Formula & Symmetry & Case & Functional & Result & measured \\
\hline
rhombohedral intermetallic Li₆Hg & R3̄ & - & r²SCAN, for the best-conducting or the mean polarisation & energy of the lowest plasmon for the best-conducting or the mean polarisation 7.30 eV & - \\
orthorhombic intermetallic SrCd₅Zn₂ & Immm & - & DFT (r2SCAN) & share of sunlight that a flat surface absorbs 28 %; plasmonic quality −ε1/ε2 at 532 nm 0.75; reflectance at 532 nm 67 %; transmittance of daylight through a film 10 nm thick 25 %; contrast of the reflectance between polarisations at 532 nm 15 points & - \\
cubic barium difluoride & Fm3̄m & at 6 GPa & DFT (PBEsol) & lowest optical phonon at the zone centre (negative if imaginary) 223.8 cm⁻¹; mean lattice thermal conductivity at 300 K 17.76 W/(m K); mean lattice thermal conductivity at 300 K with a single isotope of each element 17.87 W/(m K) & BaF2 (Fm-3m) at ambient pressure: thermal conductivity = 0.109 W/(cm K) (single crystal, 305 K) \\
Mg2V2O5 & C2/m & - & hybrid DFT (HSE06) & theoretical least direct gap 1.99 eV & - \\
antiperovskite Sr₃SbN & - & temperature: 300, bands: hse06, carriers: holes, doping: 19 & strained cells' stresses (r²SCAN+rVV10) & longitudinal modulus, as AMSET was given it 109 GPa & - \\
orthorhombic vanadium manganese phosphide VMnP & Pnma & transition: Néel & PBE force theorem & Curie-Weiss temperature by the force theorem 304 K; magnon bandwidth by the force theorem 249 meV; magnon speed by the force theorem 35.6 km/s & - \\
tetragonal sodium lithium sulfide NaLiS & P4/nmm & - & DFT (PBEsol) & net magnetic moment 0.00 μB per atom & - \\
norsethite barium magnesium carbonate & R3̄m & - & DFT (r2SCAN) & shear modulus 37 GPa; Young's modulus 96 GPa & - \\